{"compound": "La6Al2O", "space_group": "Fm-3m", "method": "r2SCAN", "average Bader volume of La [Å³]": 27.6, "average Bader volume of Al [Å³]": 39.0, "average Bader volume of O [Å³]": 11.8}
{"compound": "Nb5Ni", "space_group": "P4/mmm", "method": "LDA", "calculated band gap Eg [eV]": 0.00}
{"compound": "β-SbO2", "space_group": "C2/c", "system": "antimony monovacancy, at (0, 0.21, 0.25), Wyckoff 4e, for the growth condition that minimizes the defect's E_f", "method": "r2SCAN with HSE06 band edges", "ΔHf (EF = E_VBM + Eg/2) [eV]": 2.30}
{"compound": "C12H13BrO3", "space_group": "P21", "method": "HSE06", "calculated Eg (direct) [eV]": 5.16, "calculated SOC-corrected band gap [eV]": 5.15}
{"compound": "WBe12", "space_group": "I4/mmm", "system": "(101) surface, ending in half a plane of Be over WBe4", "method": "r2SCAN", "workfunction [eV]": 4.75}
{"compound": "Sc3Pd2Cu", "space_group": "P4/mmm", "method": "LDA", "N(E) within ~0.2 eV of EF [states/eV per atom]": 0.693}
{"compound": "Fe2HfSb", "space_group": "P63/mmc", "method": "r2SCAN", "net magnetization [μB per atom]": 0.00}
{"compound": "FeSi23O47F", "space_group": "P1", "method": "r2SCAN", "remark": "the magnetic order is undecided", "net magnetization [μB per atom]": 0.07}
{"compound": "Sm3CuSnS7", "space_group": "P63", "method": "HSE06", "remark": "4f levels left out", "calculated band gap Eg [eV]": 2.66}
{"compound": "TlHClBr", "space_group": "Cm", "system": "(010) surface plane, 7.5 Å slab", "method": "optB88-vdW", "surface EA [eV]": 2.71}
{"compound": "YScCu", "space_group": "Pnma", "method": "r2SCAN", "stiffness coefficient c44 [GPa]": 44.3, "stiffness coefficient c55 [GPa]": 1.3, "stiffness coefficient c66 [GPa]": 42.7}
{"compound": "IrRuNiSi3", "space_group": "Pm", "method": "PBEsol", "N(E) within ~0.4 eV of EF [states/eV per atom]": 0.417}